Ba6MgIn3 (P21/m, No. 11) by DFT-r2SCAN => Vzz at the Mg nucleus 0.65 ×10²¹ V/m², EFG asymmetry (Mg) 0.70, modulus of the magnesium nuclear quadrupole coupling e²Qq/h 3.11 MHz, highest NQR transition frequency for Mg 0.865 MHz
CsNaWF6 (P-31c, No. 163) by DFT-HSE06 => largest magnitude of the magnetisation integrated over one W-centred atomic sphere 0.95 μ_B
monoclinic Ta2O5 (100) contacted by L12 Ni3Si (111) by r2SCAN+rVV10 with HSE06 band edges (remark: this method failed a lab check: a barrier's change between two metals on one substrate) => n-type Schottky barrier 0.71 eV, p-type Schottky barrier 3.98 eV
Ba7SbSe5 (Cmcm, No. 63) by r2SCAN+rVV10 => electronic DOS at the Fermi energy 0.13 per eV per atom
SrAg6In6 (Immm, No. 71) by DFT-r2SCAN => bulk resistivity times mean free path along the axis where the product is largest 19.2 ×10⁻¹⁶ Ω m²
LaBi2O4Se (P4/mmm) by DFT-r2SCAN => bulk modulus B 59 GPa
CaAg2Sn(100) surface (Pmmn, No. 59), 12.2 Å slab by DFT-HSE06 => DOS near EF (about ±0.2 eV) 0.167 states/eV per atom
gallium(I) bromide (GaBr) (Cmcm, No. 63) by PBEsol0 => calculated energy band gap 1.51 eV
stannite Cu2BeSnS4, Cu_Be defect, growth conditions giving the lowest defect formation energy by r2SCAN with HSE06 band edges => midgap formation energy 0.00 eV
Ba2Ca2Sb2S (I4/mmm, No. 139) by r2SCAN+rVV10 (remark: has imaginary modes; without LO-TO splitting) => maximum zone-center phonon frequency (no LO-TO splitting) 394 cm⁻¹
Ca4In3Ge (P4/mmm) by DFT-r2SCAN => plasma frequency ωp 5.64 eV, Fermi velocity vF (rms) 8.78 ×10⁵ m/s, ρ0λ product 13.9 ×10⁻¹⁶ Ω m², ωp,min 5.57 eV, largest principal value of ωp 5.67 eV, resistivity–mean free path product along the best axis 13.6 ×10⁻¹⁶ Ω m²
Sr2AlNbO6 (I4/m), neutral O interstitial, 40-atom cell by DFT-HSE06 => calculated maximum gap around the Fermi energy 4.568 eV, calculated E_LUMO − E_HOMO 4.568 eV